Simulation summary

Within r2SCAN + SOC, KCa2AcTe4 (P2/m) is found to have a spin-orbit-induced spin splitting in the valence band of 0.00 meV, a valence-band spin-splitting coefficient α of 0.00 eV Å, a conduction-band spin splitting of 0.00 meV and a conduction-band spin-splitting coefficient α of 0.00 eV Å.
Within r2SCAN + SOC, Fr2CaSnCl6 (No. 225) is found to have a spin-orbit-induced spin splitting in the valence band of 0.00 meV, a valence-band spin-splitting coefficient α of 0.00 eV Å, a conduction-band spin splitting of 0.00 meV and a conduction-band spin-splitting coefficient α of 0.00 eV Å.
Cs2PtSe2 (No. 71) was studied in r2SCAN + SOC, where its spin-orbit-induced spin splitting in the valence band equals 0.00 meV, its valence-band spin-splitting coefficient α equals 0.00 eV Å, its conduction-band spin splitting equals 0.00 meV and its conduction-band spin-splitting coefficient α equals 0.00 eV Å.
Within r2SCAN + SOC, C13H19NO2 (No. 2) is found to have a spin-orbit-induced spin splitting in the valence band of 0.00 meV, a valence-band spin-splitting coefficient α of 0.00 eV Å, a conduction-band spin splitting of 0.00 meV and a conduction-band spin-splitting coefficient α of 0.00 eV Å.